Ba4Ti3O10 (Fmm2), at a temperature of 300 K
functional: r2SCAN meta-GGA
cubic forces at classical thermal displacements percent of harmonic: 15
four phonon percent of heat carrying phonons scattering: 7
tunnelling percent of conductivity: 16

MnGa2In6 (P-62m)
functional: PBEsol+SOC
density of states within about 0.2 eV of the Fermi level: 0.609 states/eV per atom
largest spin moment on one atom: 3.503 μB
largest orbital moment on one atom, in size: 0.022 μB

a-O45.45Si36.36N18.18, antisite N on the O site, averaged over sites
functional: HSE06 hybrid DFT
remark: this method missed its lab check in oxides; a learned potential made the glass; HSE06 spreads holes too much in silica; only 1 of 6 sites gave a value
vertical level above valence band (charge 0 to +1): -0.55 eV
vertical level below conduction band (charge 0 to +1): 6.25 eV

TaMn3Ge2C2 (P3m1)
functional: SevenNet-l3i5 (machine-learned potential)
elastic constant C44: 63.87 GPa
Poisson's ratio (Hill average): 0.364
longitudinal speed of sound in a polycrystal: 5.252 km/s
transverse speed of sound in a polycrystal: 2.426 km/s
elastic Debye temperature: 355.9 K

Pt5Se4 (P21/c), at 300 K
functional: r2SCAN meta-GGA
median speed (heat carriers along the worst direction): 1.3 km/s
median lifetime (heat carriers along the worst direction): 60 ps

SrCa3Sn4O12 (Pm)
functional: r2SCAN meta-GGA
bulk modulus: 165 GPa

BaCoSi2 (R-3m)
functional: r2SCAN meta-GGA
permittivity at 633 nm (ε1): -0.80
permittivity at 633 nm (ε2): 8.5

PbNb2O6 (C2/c)
functional: r2SCAN meta-GGA
lattice thermal conductivity in its best direction at 300 K by the Boltzmann equation in r2SCAN: 3.72 W/(m K)

La4Cu3Si (Pm), (100)-oriented surface
functional: r2SCAN meta-GGA
surface energy: 1.0 J/m²

CuAuInAlTe4 (I-4), temperature: 300
functional: r2SCAN meta-GGA
lattice thermal conductivity in its best direction at 300 K by the Boltzmann equation in r2SCAN: 0.72 W/(m K)
mean lattice thermal conductivity with one isotope of each element at 300 K by the Boltzmann equation in r2SCAN: 0.65 W/(m K)
share of the heat-carrying phonons' scattering that is by four-phonon collisions at 300 K by the Boltzmann equation in r2SCAN: 31.5 %
free path beyond which half of the heat is carried at 300 K by the Boltzmann equation in r2SCAN: 8.3 nm
lattice thermal conductivity along a at 300 K by the Boltzmann equation in r2SCAN: 0.72 W/(m K)
lattice thermal conductivity along b at 300 K by the Boltzmann equation in r2SCAN: 0.72 W/(m K)

BiRhS (P2_13), at a temperature of 600 K
functional: r2SCAN meta-GGA
cubic forces at classical thermal displacements percent of harmonic: 20
four phonon percent of heat carrying phonons scattering: 9
tunnelling percent of conductivity: 1

ZnTeO4 (P2/c), under biaxial strain of +1.2% in the (010) plane
functional: r2SCAN meta-GGA
lowest optical phonon at the zone centre (negative if imaginary): 113.8 cm⁻¹

rhombohedral NdOF, (11-20)-oriented surface, 3.9 Å thick layer
functional: DFT (PBEsol)
largest spin moment on one atom: 2.830 μB

B2H6 (P21/c)
functional: r2SCAN+rVV10
computed least direct gap: 5.87 eV

GeNb2Se6 (C2/m)
functional: r2SCAN+rVV10
permittivity at 633 nm (ε1): 7.3
permittivity at 633 nm (ε2): 10

PdPt3Zn4 (I4/mmm)
functional: r2SCAN meta-GGA
interband ε2 (3 eV): 9.8
interband ε2 (5 eV): 6.7

KCu2VSe4 (Ama2)
functional: r2SCAN meta-GGA
largest longitudinal e: 0.53 C/m²
size of hydrostatic d: 3.0 pC/N

Y2HfIr3 (P4/mmm), neutral antisite Hf on the Y sublattice, 24 atoms/cell
functional: r2SCAN meta-GGA
density of states within about 0.4 eV of the Fermi level: 0.522 states/eV per atom

CsMgSbTe3 (Cmc2_1)
functional: r2SCAN+rVV10
field gradient Vzz (Cs): 4.06 ×10²¹ V/m²
field gradient's asymmetry (Cs): 0.17
quadrupole coupling size (Cs): 0.337 MHz
highest NQR line (Cs): 0.072 MHz
field gradient Vzz (Mg): -0.67 ×10²¹ V/m²
field gradient's asymmetry (Mg): 0.29

SrIr2Si2, (100) film, thickness t ≈ 8 Å (ordered-cell indices)
functional: DFT (PBEsol)
lattice constant a: 4.148 Å
lattice constant b: 10.06 Å
mean distance to the nearest neighbour: 2.534 Å
height between the outermost atoms: 6.547 Å

InTaF6 (P1)
functional: r2SCAN meta-GGA
electrons per atom (filled shells, F 2p): 5.5
band centre from the valence band top (filled shells, F 2p): -4.14 eV

Y6Mg23Rh (Fm-3m)
functional: r2SCAN meta-GGA
volume: 24 Å³ per atom

hcp Ag (P6_3/mmc)
functional: r2SCAN meta-GGA
colour CIELAB (L*): 97
colour CIELAB (a*): 0.00
colour CIELAB (b*): 2
colour CIELAB (C*): 2

HfZrO4 (Pc), Ga-for-Hf substitution paired with an Y-for-Hf substitution, compositionally ordered alloy
functional: HSE06 hybrid DFT
remark: the host may rearrange around Ga_Hf–Y_Hf(+1); the host may rearrange around Ga_Hf(+1)
binding energy (positive if they attract) (Ga_Hf(+1) + Y_Hf(0) → Ga_Hf–Y_Hf(+1)): 0.94 eV